Computed values

We ran r2SCAN+rVV10 on C17H15NO5 in P-1, triclinic and found that its 2p-projected electron count per C site in the occupied bands is 2.7, its occupied C 2p band center relative to the valence band maximum is -5.30 eV, its 1s-projected electron count per H site in the occupied bands is 0.7, its occupied H 1s band center relative to the valence band maximum is -5.91 eV, its 2p-projected electron count per O site in the occupied bands is 4.3 and its occupied O 2p band center relative to the valence band maximum is -4.36 eV.
When Co3Cu3Te2O16 in P1, triclinic is calculated with r2SCAN+U, the 3d-projected electron count per Cu site in the occupied bands is 8.9, the occupied Cu 3d band center relative to the valence band maximum is -3.85 eV, the 3d-projected electron count per Co site in the occupied bands is 7.1, the occupied Co 3d band center relative to the valence band maximum is -2.52 eV, the 5s-projected electron count per Te site in the occupied bands is 0.7 and the occupied Te 5s band center relative to the valence band maximum is -10.31 eV.
We ran DFT-r2SCAN on SnAl4Ag3Sr2 in P-4m2, tetragonal and found that its 5p-projected electron count per Sn site in the occupied bands is 3.0 and its occupied Sn 5p band centre relative to E_F is -3.40 eV.
When BaPt2GaGe in I4mm is calculated with DFT-r2SCAN, the 5p-projected electron count per Ba site in the occupied bands is 6.0, the occupied Ba 5p band centre relative to E_F is -13.65 eV, the 5d-projected electron count per Pt site in the occupied bands is 9.1, the occupied Pt 5d band centre relative to E_F is -3.55 eV, the 4s-projected electron count per Ga site in the occupied bands is 1.4 and the occupied Ga 4s band centre relative to E_F is -6.53 eV.
We ran DFT-r2SCAN on Pd2Ni2Zr2HfAs4 in Pm, monoclinic and found that its 5d-projected electron count per Hf site in the occupied bands is 3.0, its occupied Hf 5d band centre relative to E_F is -3.31 eV, its 4d-projected electron count per Zr site in the occupied bands is 3.1, its occupied Zr 4d band centre relative to E_F is -3.04 eV, its 3d-projected electron count per Ni site in the occupied bands is 8.9 and its occupied Ni 3d band centre relative to E_F is -2.37 eV.
When CdMgTeSe in Cc, monoclinic is calculated with r2SCAN+rVV10, the 4p-projected electron count per Se site in the occupied bands is 5.3 and the occupied Se 4p band center relative to the valence band maximum is -2.07 eV.
We ran DFT-r2SCAN on In4Pd2LaCa in Amm2, orthorhombic and found that its 5d-projected electron count per La site in the occupied bands is 2.2, its occupied La 5d band centre relative to E_F is -2.51 eV, its 4f-projected electron count per La site in the occupied bands is 0.2, its occupied La 4f band centre relative to E_F is -1.82 eV, its 4d-projected electron count per Pd site in the occupied bands is 9.3 and its occupied Pd 4d band centre relative to E_F is -3.35 eV.
We ran r2SCAN+rVV10 on Au2Sr5Ba4 in P2/m, monoclinic and found that its 5p-projected electron count per Ba site in the occupied bands is 6.0, its occupied Ba 5p band centre relative to E_F is -14.51 eV, its 5d-projected electron count per Au site in the occupied bands is 9.8 and its occupied Au 5d band centre relative to E_F is -5.04 eV.
We ran DFT-r2SCAN on Al13Mg16 in Cm, monoclinic and found that its 3p-projected electron count per Al site in the occupied bands is 3.0 and its occupied Al 3p band centre relative to E_F is -3.31 eV.
We ran DFT-r2SCAN on LiGdOS in P4/nmm and found that its 5d-projected electron count per Gd site in the occupied bands is 1.4, its occupied Gd 5d band center relative to the valence band maximum is -2.71 eV, its 4f-projected electron count per Gd site in the occupied bands is 7.1, its occupied Gd 4f band center relative to the valence band maximum is -2.97 eV, its 2p-projected electron count per O site in the occupied bands is 4.8 and its occupied O 2p band center relative to the valence band maximum is -2.36 eV.
We ran r2SCAN+rVV10 on Tl2GeBr4 in C2/m, monoclinic and found that its 4p-projected electron count per Br site in the occupied bands is 5.3 and its occupied Br 4p band center relative to the valence band maximum is -2.29 eV.
When In2CuAgS4 in I-4, tetragonal is calculated with DFT-r2SCAN, the 4d-projected electron count per Ag site in the occupied bands is 9.8, the occupied Ag 4d band center relative to the valence band maximum is -3.37 eV, the 3d-projected electron count per Cu site in the occupied bands is 9.8, the occupied Cu 3d band center relative to the valence band maximum is -1.43 eV, the 5s-projected electron count per In site in the occupied bands is 1.0 and the occupied In 5s band center relative to the valence band maximum is -7.01 eV.